Simulation summary

Crystal; Space group; Method; Mean linear thermal expansion at 300 K by r2SCAN [10⁻⁶/K]; Mean linear thermal expansion from 300 to 1000 K by r2SCAN [10⁻⁶/K]; Mean Grüneisen parameter at 300 K by r2SCAN; Thermal pressure coefficient at 300 K by r2SCAN [MPa/K]; Thermal expansion along a at 300 K by r2SCAN [10⁻⁶/K]; Thermal expansion along b at 300 K by r2SCAN [10⁻⁶/K]
La2O2(O2); C2/m; r2SCAN, quasi-harmonic to first order; 9.6; 10.5; 1.60; 3.56; 10.2; 2.4